Task: estimate the DFT-r2SCAN result for SrGa2Sn in Pnma.
Answer: bulk resistivity times mean free path along the axis where the product is largest 84.6 ×10⁻¹⁶ Ω m²

Task: estimate the DFT-r2SCAN result for Mg3RhZn in Pmmn, no. 59.
Answer: dNN(Rh–Zn) 2.49 Å and dNN(Mg–Rh) 2.60 Å